Simulation summary

formula, space group, method, remark, formation energy [eV per atom], experimental value
BaO, F-43m, DFT-HSE06, doubtful: it includes the strain energy of another functional's geometry, -2.56, BaO (Fm-3m): formation enthalpy -2.893 eV/atom (298 K)